[r²SCAN] PdAg3Au3In5 (space group P3m1): unit cell volume (12 atoms) = 260.3 Å³, volume per atom = 21.69 Å³
[r²SCAN+U+rVV10] AgMnSbO4F2 (space group P-1): unit-cell volume (72 atoms) = 818.6 Å³
[PET-OMat-S (machine-learned potential)] InAl3N4 (space group P3m1): conventional cell volume (8 atoms) = 95.17 Å³
[r²SCAN+U] TaV(PO4)3 (space group R3c): unit cell volume (hexagonal axes, 102 atoms) = 1384 Å³, volume per atom = 13.57 Å³
[LDA+SOC] HfVMoGa4 (space group I-4m2): cell volume V (Z = 2) = 208.0 Å³
[r²SCAN] In3GaAl2Sb6 (space group Pmm2): volume of the conventional unit cell (12 atoms) = 385.6 Å³
[revPBE] Ga3PAsSb (space group P3m1): volume of the conventional unit cell = 151.6 Å³, number of atoms in the cell = 6
[r²SCAN+SOC] HfTiVN3 (space group P3m1): unit cell volume (Z = 1) = 59.70 Å³
[HSE] Ga3AlN2As2 (space group Fmm2): unit cell volume = 520.3 Å³, number of formula units Z = 4, volume per atom = 16.26 Å³
[r²SCAN] Li3ReO4 (space group P2/c): cell volume V (16 atoms) = 136.3 Å³
[r²SCAN+rVV10] La3MnGaSe7 (space group P63): unit cell volume = 614.2 Å³, number of atoms in the cell = 24
[Stillinger-Weber (force field)] Zn2SeS (space group P-4m2): conventional cell volume = 85.91 Å³, number of formula units Z = 1
[r²SCAN] FeCo3Al2 (space group P-3m1): unit cell volume = 67.86 Å³, number of formula units Z = 1
[MACE-MPA-0 (machine-learned potential)] Zr2Te3Se (space group Cm): unit cell volume = 306.6 Å³, number of formula units Z = 2, volume per atom = 25.55 Å³
[GGA-PBEsol] 3R-CuCNS: unit cell volume (hexagonal axes, 12 atoms) = 199.2 Å³, volume per atom = 16.60 Å³
[PET-OMat-S (machine-learned potential)] ScVP2O8 (space group C2/m): unit cell volume (24 atoms) = 281.4 Å³